Calculations on Ta5Ru6Zn (Cmmm, #65) with r²SCAN yield a mean imaginary dielectric constant ε₂ due to interband transitions at wavelengths of 800 to 2500 nm of 31.